## HfTiCSe (P-3m1)
r2SCAN meta-GGA results
L* (CIELAB colour): 72
a* coordinate in CIELAB color space: 1
b* coordinate in CIELAB colour space: 14
colour coordinate C* (CIELAB): 14